Computed values

At the r²SCAN level, tetragonal intermetallic Ba$_5$Cu$_2$In (#140) shows an interband ε2 (0.5 eV) of 55, an interband ε2 (0.75 eV) of 37, an interband ε2 (1 eV) of 29, an interband ε2 (1.25 eV) of 24, an interband ε2 (1.5 eV) of 18 and an interband ε2 (2 eV) of 10. According to r2SCAN with HSE06 band edges, the interface between TiH$_2$ and diamond(100) (remark: this method failed its lab check) has an electron barrier of 3.61 eV and a hole barrier of 1.68 eV. At the r²SCAN level, the (100) surface plane of monoclinic lithium molybdenum nitride (Li$_3$MoN$_3$) (#9) shows a surface energy of 0.75 J/m2. At the r²SCAN level, monoclinic bismuth vanadium oxide (Bi$_4$V$_2$O$_{11}$) (#8) shows an elastic constant (C44) of 21.2 GPa, an elastic constant (C55) of 41.2 GPa, an elastic constant (C66) of 47.1 GPa, an elastic constant (C15) of 13.0 GPa, an elastic constant (C25) of 3.4 GPa and an elastic constant (C35) of 24.5 GPa.